Computed values

formula, space group, method, worst-axis resistivity scaling figure of merit ρ0 × λ [×10⁻¹⁶ Ω m²]
Ba4AgI2Br, P2/m, r²SCAN+rVV10, 66.6